DFT results

Task: estimate the DFT-r2SCAN result for AsCoO3ScSr2 (space group P4/nmm, no. 129).
Answer: electric field gradient (EFG) V_zz at cobalt nuclei -3.75 ×10²¹ V/m², quadrupole asymmetry parameter for cobalt 0.00, magnitude of e²qQ/h at the Co site 38.1 MHz, frequency of the uppermost Co NQR line 8.15 MHz, electric field gradient (EFG) V_zz at scandium nuclei 6.15 ×10²¹ V/m² and quadrupole asymmetry parameter for scandium 0.00

Q: What does DFT-HSE06 give for DyAuPb (space group F-43m)?
A: The undoped electrical conductivity over relaxation time at 300 K is 0.99 ×10¹⁸ per Ω m s, the undoped electrical conductivity over relaxation time at 600 K is 5.1 ×10¹⁸ per Ω m s and the undoped electrical conductivity over relaxation time at 900 K is 11 ×10¹⁸ per Ω m s.

Q: What does DFT-r2SCAN give for Ca2(C2O4)Cl2·2H2O (space group C2/m)?
A: The electric field gradient (EFG) V_zz at calcium nuclei is 1.33 ×10²¹ V/m², the quadrupole asymmetry parameter for calcium is 0.75, the magnitude of e²qQ/h at the Ca site is 1.31 MHz, the frequency of the uppermost Ca NQR line is 0.264 MHz, the electric field gradient (EFG) V_zz at hydrogen nuclei is 3.54 ×10²¹ V/m² and the quadrupole asymmetry parameter for hydrogen is 0.11.

Task: estimate the r²SCAN+rVV10 result for a-Sn25.3Si8O66.7 (remark: a learned potential made the glass).
Answer: harmonic heat capacity at 100 K 0.168 kJ/(kg K), harmonic heat capacity at 150 K 0.253 kJ/(kg K), harmonic heat capacity at 200 K 0.321 kJ/(kg K), harmonic heat capacity at 250 K 0.373 kJ/(kg K), harmonic heat capacity at 300 K 0.414 kJ/(kg K) and harmonic heat capacity at 400 K 0.469 kJ/(kg K)

Q: What does BEEF-vdW give for C3HfTa2V (space group R3m, no. 160)?
A: The electronic DOS in a window of about ±0.2 eV centered on the Fermi energy is 0.656 states/eV per atom.

Task: estimate the DFT-r2SCAN result for the (01-12) surface of BMg (space group R-3m, no. 166) (outermost layer Mg, subsurface B).
Answer: directionally averaged tensile surface stress 1.2 N/m

Q: What does DFT-r2SCAN give for FeNi2O6Sb (space group R3, no. 146)?
A: The energy lowering from the most stable collinear to a spiral spin structure is 0.0 meV per magnetic atom, the spin-spiral twist rate q is 0 ° per nm, the deviation from collinearity of the nearest mutually rotated spins in the spin spiral is 0.00 ° and the relative reduction in the energy cost of a spin twist due to competing magnetic couplings is 5 %.

Task: estimate the DFT-r2SCAN result for the (112) surface of Cu4Si3Y (space group P4/mmm, no. 123).
Answer: work function φ 4.45 eV

Q: What does DFT-r2SCAN give for Ga2ScSrZn2 (space group P-3m1, no. 164)?
A: The real part of the dielectric constant at a wavelength of 633 nm is -0.91 and the imaginary part of the dielectric constant at a wavelength of 633 nm is 23.

Task: estimate the DFT-r2SCAN result for zircon-type LuVO4 (space group I41/amd) (at 300 K).
Answer: third-order anharmonic force in classically sampled thermal configurations as a percent of the harmonic force 14, percentage contribution of four-phonon processes to the scattering of heat-carrying phonons 7 and percentage of κ_lat carried by phonon coherences 5

Task: estimate the DFT-r2SCAN result for AgCaScSn (space group F-43m, no. 216).
Answer: unscreened free-carrier plasma energy ħω_p 3.46 eV, lowest plasmon frequency 11.75 eV, α_s (opaque sample) 49 %, visible transmittance T_vis at a film thickness of 10 nm 35 % and mean imaginary part of the interband dielectric function from 800 to 2500 nm 23

Task: estimate the DFT-r2SCAN result for BCa2ClN2 (space group Pnma, no. 62) (300 K).
Answer: median group speed of heat-carrying modes in the direction of best heat conduction 2.0 km/s and median phonon lifetime (heat-carrying modes, κ_max direction) 5.4 ps

Q: What does vdW-DF-C09 give for copper aluminum dioxide (space group Pna21, no. 33) (remark: doubtful: it includes the strain energy of another functional's geometry)?
A: The heat of formation is -1.98 eV per atom.

Task: estimate the DFT-r2SCAN result for V5W2Al (space group I4/mmm).
Answer: g(E_F) 0.68 per eV per atom

Task: estimate the DFT-r2SCAN result for Y4SiAs2S (space group P2/m).
Answer: (ρλ)_max (worst transport axis) 87.2 ×10⁻¹⁶ Ω m²

Task: estimate the r²SCAN+rVV10 result for the (0001) surface of ordered Na0.75Li0.25BeSb (space group P-3m1, no. 164).
Answer: specific surface energy 0.40 J m-2

Task: estimate the DFT-r2SCAN result for MnCo5Al6 (space group Cmmm).
Answer: G-modulus 100 GPa and Young's modulus E 248 GPa

Task: estimate the DFT-PBEsol result for O5SSrTa2 (space group Cm, no. 8).
Answer: polycrystalline shear modulus in the Voigt-Reuss-Hill approximation 36.95 GPa, Hill-averaged Young's modulus 96.36 GPa, highest Gamma-point phonon wavenumber of the calculated cell 731.1 cm-1, ν_H 0.304, longitudinal wave velocity of the polycrystalline aggregate 4.445 km/s and shear sound speed (polycrystalline) 2.360 km/s

Q: What does DFT-r2SCAN give for GeLa2Pd6 (space group C2/m, no. 12)?
A: The (ρλ)_max (worst transport axis) is 23.3 ×10⁻¹⁶ Ω m².

Task: estimate the DFT-r2SCAN result for Ge2Ir2Sm (space group P4/nmm, no. 129).
Answer: reflectance at 450 nm 43 %, reflectance at 550 nm 50 %, reflectance at 633 nm 52 % and reflectance at 650 nm 53 %

Q: What does DFT-r2SCAN give for AcB2F10H (space group P21/m, no. 11)?
A: The electron DOS effective mass is 0.61 mₑ, the N_C (300 K) is 1.2e+19 per cm³, the energy separation between the two lowest conduction bands is 0.97 eV, the hole effective mass is 7.2 mₑ, the hole DOS effective mass is 11 mₑ and the effective valence band density of states (300 K) is 8.7e+20 per cm³.

Q: What does DFT-r2SCAN give for CuNNiSr2 (space group P4/mmm, no. 123)?
A: The electric field gradient (EFG) V_zz at nitrogen nuclei is -1.37 ×10²¹ V/m², the quadrupole asymmetry parameter for nitrogen is 0.00, the magnitude of e²qQ/h at the N site is 0.678 MHz and the frequency of the uppermost N NQR line is 0.509 MHz.

Task: estimate the DFT-r2SCAN result for Cu7LaO12 (space group Im-3, no. 204).
Answer: mean phonon frequency ⟨ω⟩ for La atoms 150 cm-1, mean phonon frequency ⟨ω⟩ for Cu atoms 262 cm-1 and mean phonon frequency ⟨ω⟩ for O atoms 443 cm-1

Q: What does r²SCAN with spin–orbit coupling give for S3Sb3Se (space group P-1, no. 2) (remark: The undoped crystal's own electrons and holes change the coefficient by 10 μV/K or more up to 10²¹ per cm³ at 300 K, up to 10²¹ at 600 K and up to 10²¹ at 900 K, and the second set's often at heavier doping and lower temperature too. Those values, of which some even have their sign reversed, hang on the overlap, and on giving electrons and holes the same relaxation time. r2SCAN can close a real gap. HSE06 gives these bands no gap)?
A: The Seebeck coefficient S of the undoped material at 300 K along the principal axis of lowest conductivity is 23 uV/K, the Seebeck coefficient S of the undoped material at 600 K along the principal axis of lowest conductivity is 40 uV/K and the Seebeck coefficient S of the undoped material at 900 K along the principal axis of lowest conductivity is 47 uV/K.

Task: estimate the DFT-r2SCAN result for GaIr4Sc2Si3 (space group P-4m2, no. 115).
Answer: electric field gradient (EFG) V_zz at scandium nuclei 2.04 ×10²¹ V/m², quadrupole asymmetry parameter for scandium 0.01, magnitude of e²qQ/h at the Sc site 10.8 MHz, frequency of the uppermost Sc NQR line 2.32 MHz, electric field gradient (EFG) V_zz at gallium nuclei -1.74 ×10²¹ V/m² and quadrupole asymmetry parameter for gallium 0.00

Task: estimate the r²SCAN+D3(BJ) result for C3H12AlN (space group R3m, no. 160) (at 2 GPa) (remark: doubtful).
Answer: electron effective mass 1.68 mₑ

Task: estimate the HSE06 with spin–orbit coupling result for negative charge carriers (e⁻) in K2P2Pd (space group Cmcm, no. 63).
Answer: thermopower at 300 K for a doping level of 1e+18 cm⁻³ -705 uV/K, thermopower at 300 K for a doping level of 1e+19 cm⁻³ -507 uV/K, thermopower at 300 K for a doping level of 1e+20 cm⁻³ -311 uV/K and thermopower at 300 K for a doping level of 1e+21 cm⁻³ -132 uV/K

Q: What does DFT-HSE06 give for Cl2Se2U (space group C2/m, no. 12)?
A: The calculated VBM–CBM gap is 2.01 eV.

Task: estimate the DFT-r2SCAN result for CuMn2OTi3 (space group Imm2, no. 44).
Answer: mass density 6.14 g cm⁻³, energy of cohesion 4.81 eV per atom and density of states at the Fermi level 0.65 per eV per atom

Q: What does DFT-HSE06 give for AgKMgTe2 (space group I-4m2, no. 119)?
A: The calculated min. direct gap is 2.36 eV and the bandgap calculated with spin–orbit coupling (SOC) is 2.04 eV.

Task: estimate the DFT-r2SCAN result for H5LaRu (space group P21/m, no. 11).
Answer: average volume per atom 9.5 Å3/atom

Task: estimate the DFT-r2SCAN result for GeHfRu2 (space group P4/mmm, no. 123) (remark: without LO-TO splitting).
Answer: highest Γ-point phonon frequency 237 cm-1